{"compound": "CoNi2Al3", "space_group": "Cmmm", "method": "EAM (force field)", "cell volume [Å³]": 158.8, "number of formula units Z": 2, "volume per atom [Å³]": 13.23}
{"compound": "SnMo3SiN5", "space_group": "P-62m", "method": "r2SCAN+rVV10", "cell volume (Z = 2) [Å³]": 228.0}
{"compound": "Cu2HgSnTe4", "space_group": "I-42m", "method": "AM05", "cell volume (16 atoms) [Å³]": 477.2}
{"compound": "triclinic BeZnPb2SbPAs2", "space_group": "P1", "method": "r2SCAN+SOC", "cell volume (Z = 1) [Å³]": 204.8}
{"compound": "monoclinic Sr23SnNb4O32", "space_group": "Cm", "method": "r²SCAN", "cell volume (Z = 2) [Å³]": 2086, "volume per atom [Å³]": 17.38}
{"compound": "AlCrV2O6", "space_group": "Ibca", "method": "HSE", "cell volume [Å³]": 784.0, "number of atoms in the cell": 80}
{"compound": "trigonal CaI2 (calcium diiodide)", "space_group": "P-3m1", "method": "rev-vdW-DF2", "cell volume [Å³]": 119.7, "number of formula units Z": 1}
{"compound": "orthorhombic PdSn", "space_group": "Pnma", "method": "r²SCAN", "cell volume [Å³]": 155.8, "number of formula units Z": 4}